First-principles data

r2SCAN predicts that ScRuRhSb in F-43m, #216 has a DOS at EF of 0.39 per eV per atom.
r2SCAN predicts that Y2PdN2 in I4/mmm has a DOS at EF of 0.011 per eV per atom.